Simulation summary

tetragonal LaVO4 [I41/amd]
functional: HSE06+BSE
remark: doubtful
E_B of the lowest-lying direct exciton: 1.071 eV
optical gap (lowest bright exciton): 3.954 eV
n_BSE(589 nm): 2.113

TeSe3O8 [Pm, monoclinic], +1% uniaxial deformation along [010]
functional: HSE06+BSE
E_B of the lowest-lying direct exciton: 0.682 eV
optical gap (lowest bright exciton): 4.185 eV
threshold energy for strong absorption (10 per micrometer): 4.039 eV
R at 589 nm: 15.41 %
RI at 589 nm: 2.292

Cs2GeF6 (cesium hexafluorogermanate) [Fm-3m, cubic]
functional: G0W0+BSE
E_B of the lowest-lying direct exciton: 2.777 eV
optical gap (lowest bright exciton): 8.874 eV
n_BSE(589 nm): 1.446

3R delafossite CuYO2, +3% (0001) biaxial strain
functional: HSE06+BSE
E_B of the lowest-lying direct exciton: 0.930 eV
optical gap (lowest bright exciton): 3.365 eV
n_BSE(589 nm): 2.355